DFT results

crystal & symmetry & method & result \\
\hline
Rb$_{2}$Li$_{2}$ThO$_{4}$ & #12 & r²SCAN & theoretical minimum direct band gap 4.38 eV; theoretical energy gap including spin-orbit interaction 4.07 eV \\
Ti$_{4}$ZnInN$_{2}$ & #187 & r²SCAN & ε$_{1}$ at 633 nm 3.5; imaginary part of the relative permittivity at 633 nm 18 \\